Calculated properties

DFT-r2SCAN run on orthorhombic Na3Gd(CO3)3 (Ama2), T/K = 300 finished: cubic anharmonic force as a percentage of the harmonic force at classical thermal displacements = 14